First-principles data

Crystal	Symmetry	Method	Magnitude of the largest tight-binding hopping matrix element of the frontier d bands [eV]	Variation in orbital energy among the frontier d orbitals [eV]	Frontier d-band width [eV]	Dimensionality of the network of ions linked by large transfer integrals
CaV2O5	Pmmn	r2SCAN	0.237	0.00	1.23	0.00